First-principles data

Calculations on tetragonal Zn4PtCa2Ge3 in P-4m2, tetragonal with r2SCAN yield a ⟨ε2^inter⟩ (800–2500 nm) of 23. Calculations on trigonal GaMg2La3 in P-3m1, trigonal with r2SCAN yield a ⟨ε2^inter⟩ (800–2500 nm) of 32. Calculations on rhombohedral Rh3Se8 in R-3, rhombohedral with r2SCAN yield a ⟨ε2^inter⟩ (800–2500 nm) of 6.3. With r2SCAN+rVV10, we obtain for orthorhombic InSr2N in Cmcm, orthorhombic a ⟨ε2^inter⟩ (800–2500 nm) of 14. Calculations on monoclinic Sn4AsSeS2 in P2/m, monoclinic with r2SCAN+rVV10 yield a ⟨ε2^inter⟩ (800–2500 nm) of 9.7. With r2SCAN, we obtain for LaSiP in Cmcm a ⟨ε2^inter⟩ (800–2500 nm) of 4.6. With r2SCAN, we obtain for hexagonal PtTi2As2 in P6_3/mmc, hexagonal a ⟨ε2^inter⟩ (800–2500 nm) of 39.